Co3AuO6 (P63/mmc)
functional: r2SCAN+U
largest local moment: 1.03 μ_B
net magnetization: 0.00 T
Fermi-level spin polarization magnitude: 0.00 %
energy by which FM order is favored over the best competing order: -28 meV per magnetic atom

Ti3C2O (C2/m)
functional: TM
near-Fermi-level density of states (DOS, window half-width ≈ 0.4 eV): 0.341 states/eV per atom

SnMnF6 (R-3, #148)
functional: r2SCAN+U
net magnetic moment μ: 0.00 Bohr magnetons per atom

CsBe2F5 (C2)
functional: DFT-r2SCAN
E_above_hull: 0.0 meV/atom
cohesive energy: 5.03 eV/atom
ρ: 3.27 g/cc

Y2RhTe (R3m)
functional: r2SCAN+rVV10
electronic density of states at the Fermi level N(E_F): 0.61 per eV per atom

TaNi2Si2 (I4/mmm)
functional: SG4
bulk modulus K: 219 GPa

Al9Ni2Sr (P6/mmm, #191)
functional: DFT-r2SCAN
minimum Ni–Al interatomic distance: 2.27 Å
minimum Sr–Al interatomic distance: 3.50 Å

CoCuF3 (C2/m, #12)
functional: r2SCAN+U
largest local moment: 2.63 μ_B
net magnetization: 0.00 T
energy by which FM order is favored over the best competing order: -24 meV per magnetic atom

Al7PAs2Sb4 (R3m, #160)
functional: DFT-HSE06
calculated minimum direct energy gap: 1.041 eV
orientationally averaged effective hole mass (harmonic average): 0.281 m₀

AlIn2P3 (I-4m2, #119)
functional: r2SCANh
cell volume per atom: 23.7 Å³/atom

Fm-3m ThGe(100) on Pnma LaAsTe(101)
functional: r2SCAN+rVV10
remark: this method failed a lab check: work of separation
interfacial work of separation: 0.83 J/m²

GaFeTeO6 (P-31c, #163), evaluated at temperature T = 600 K
functional: r2SCAN+U
lattice thermal conductivity: 4.5 W/(m·K)
lattice thermal conductivity κ_pure of isotopically pure material: 4.5 W/(m·K)
phonon thermal conductivity for a grain size of 100 nm: 3.6 W/(m·K)
phonon thermal diffusivity D_ph: 1.3 mm²/s
constant-volume heat capacity: 3.58 MJ/(m³ K)
anharmonic linewidth/frequency (heat-capacity-weighted, %): 3.3

Sc2RuIr (Fm-3m)
functional: DFT-r2SCAN
bulk modulus K: 168 GPa

MgCN2 (R-3m, #166), biaxial ε_∥ = +1%, (0001) plane
functional: GLLB-SC
calculated minimum direct energy gap: 7.193 eV

AlCdSbTe (R3m, #160), Sb-site C (C_Sb)
functional: r2SCAN+rVV10 with HSE06 band edges
acceptor ionization energy (0/-): 0.05 eV
(0/-) thermodynamic transition level below the conduction band edge: 1.73 eV

TiCs2Se2S (P-1, #2)
functional: r2SCAN+rVV10
EFG V_zz (Ti): 4.41 ×10²¹ V/m²
quadrupole asymmetry parameter for titanium: 0.02
Ti quadrupolar coupling constant C_Q (absolute value): 26.3 MHz
maximum titanium nuclear quadrupole resonance (NQR) frequency: 5.64 MHz
EFG V_zz (S): 1.74 ×10²¹ V/m²
quadrupole asymmetry parameter for sulfur: 0.97